{"formula": "NiCoGeO4", "sg": "Imma", "xc": "r2SCAN+U shifted to the HSE06 gap", "refractive index at 589 nm (along a)": 2.05, "refractive index at 589 nm (along b)": 2.04, "refractive index at 589 nm (along c)": 2.05}
{"formula": "Sr2InWO6", "sg": "P21/c", "xc": "r2SCAN+U", "formation energy [eV/atom]": -2.64}
{"formula": "SiTeS", "sg": "P2₁/c", "xc": "r2SCAN+D4", "density [g/cm³]": 3.64, "energy above competing phases [meV/atom]": 16}
{"formula": "CuBi₂CsBr₈", "sg": "P1̄", "xc": "r2SCAN+rVV10", "exfoliation energy [meV/Å²]": 8.8, "exfoliation energy [meV/atom]": 53, "layer ionisation energy [eV]": 6.30}
{"formula": "Pb₂NbO₈Se₂Cl", "sg": "P2₁", "xc": "HSEsol", "calculated least direct gap [eV]": 3.80}
{"formula": "Bi₃AuCo", "sg": "P2₁/m", "case": "+2% biaxial strain in the (001) plane, other dimensions held", "xc": "PET-OMat-S (machine-learned potential)", "lowest optical phonon at the zone centre (negative if imaginary) [cm⁻¹]": 26.05}
{"formula": "TaNa₅O₅", "sg": "C2/c", "case": "at 300 K", "xc": "r2SCAN", "lattice thermal conductivity (a) [W/(m K)]": 3.5, "lattice thermal conductivity (b) [W/(m K)]": 2.6, "lattice thermal conductivity (c) [W/(m K)]": 2.9}
{"formula": "CdHgS2", "sg": "I-42d", "xc": "HISS+SOC", "calculated band gap [eV]": 1.63}